Calculated properties

Within optPBE-vdW, MnMoN2 [No. 194] (remark: not the ground state) is found to have a unit cell volume of 82.08 Å³ and a number of atoms in the cell of 8. AlInV2O8 [No. 12] was studied in LDA+U, where its unit cell volume (24 atoms) equals 282.5 Å³. Within PBE+U, ordered Hf0.5Ti0.5O2 [No. 119] is found to have a cell volume of 157.8 Å³ and a number of atoms in the cell of 12. Li2CoTcO4 [No. 2] was studied in r²SCAN+U, where its volume of the unit cell (16 atoms) equals 148.3 Å³. BaRhSb [P21/c] was studied in r²SCAN+rVV10, where its volume of the conventional unit cell equals 335.9 Å³ and its number of atoms in the cell equals 12. Within LDA+U, WCrO6 [No. 25] (remark: doubtful) is found to have a volume of the unit cell of 102.1 Å³ and a number of formula units Z of 1. AgCuSb2Te2S2 [No. 36] was studied in vdW-DF3-opt2, where its unit cell volume (Z = 4) equals 805.8 Å³. Li2Cu2TiS4 [No. 121] was studied in DFT-PBE, where its unit-cell volume (18 atoms) equals 331.7 Å³. Within DFT-HSE06, HfTaSi2CGe3 [No. 8] is found to have a unit cell volume of 293.1 Å³ and a number of formula units Z of 2. KLaMo2O8 [No. 15] was studied in DFT-HSE06, where its volume of the unit cell equals 726.7 Å³ and its number of atoms in the cell equals 48. Hg2PbSnS4 [No. 65] was studied in DFT-PBEsol, where its unit cell volume equals 355.9 Å³ and its number of atoms in the cell equals 16. MgLa6Zn [No. 123] was studied in DFT-PBEsol, where its unit cell volume equals 240.7 Å³ and its number of formula units Z equals 1.